Compound, Symmetry, Case, Theory, Remark, net magnetization [μB per atom]
MnNa6Te4, P6_3mc, -, r2SCAN+rVV10, -, 0.0
O11SrTi5, Pnma, -, DFT (r2SCAN), -, 0.0
CrN2Nb2Ta, P4/nmm, "(100)-oriented surface, 7.6-Å-thick slab", DFT (r2SCAN), doubtful, 0.1
CoF6Sn, R-3, "(10-10)-oriented surface, 6.0-Å-thick slab", hybrid DFT (HSE06), -, 0.4
S3SeVZr, Cm, -, DFT-LDA, -, 0.2
ordered Mg0.75Zn0.25Te0.125Se0.25S0.625, P-4m2, -, DFT (r2SCAN), -, 0.0
S6UZr2, P-31m, -, r2SCAN+rVV10, -, 0.0
Heusler Ni2SnV, -, -, r2SCAN+D4, in its own antiferromagnetic order, 0.0